Computed values

copper gallium aluminum telluride Cu2GaAlTe4 [No. 121]; r2SCAN+rVV10; volume of the conventional unit cell 431.4 Å³; number of atoms in the cell 16
Ga2NP [P-6m2]; rVV10; volume of the conventional unit cell 82.79 Å³; number of formula units Z 1; volume per atom 20.70 Å³
potassium gold carbide KAuC2 [No. 12]; DFT-r2SCAN; cell volume 187.8 Å³; number of atoms in the cell 8
rubidium platinum silicide Rb2PtSi2 [No. 164]; DFT-r2SCAN; conventional cell volume 203.8 Å³; number of formula units Z 1
Ag2TaAsO6 [No. 148]; DFT-PBE; cell volume (hexagonal axes) 339.5 Å³; number of atoms in the cell 30
intermetallic Ti2RhAl5 [No. 65]; rev-vdW-DF2; unit cell volume 243.5 Å³; number of formula units Z 2; volume per atom 15.22 Å³
cesium indium sulfide CsIn5S8 [No. 12]; DFT-r2SCAN; cell volume 684.3 Å³; number of formula units Z 2
Y6As2PSb3 [C2/m]; MACE-MPA-0 (machine-learned potential); conventional cell volume (Z = 2) 646.9 Å³; volume per atom 26.96 Å³